Simulation summary

- barium (No. 229), under 1.5 GPa: DFT-LDA average DOS within approximately ±0.2 eV of the Fermi level 1.296 states/eV per atom, avg. Fermi velocity v_F 4.103 10⁵ m/s, Hill shear modulus 7.17 GPa, Hill-averaged Young's modulus 18.20 GPa, c11 16.60 GPa, c12 11.37 GPa [lab value: Ba (Im-3m) at ambient pressure: shear modulus = 4.86 GPa, C11 = 12.6 GPa (single crystal), C12 = 8 GPa (single crystal); Ba (bcc, Im-3m) at ambient pressure: Young's modulus = 12.8 GPa (300 K, annealed)]